| Crystal | Space group | Theory | Remark | Cell volume V (Z = 1) [Å³] |
|---|---|---|---|---|
| RbIrBiO6 | P312 | GGA-PBEsol | doubtful | 161.4 |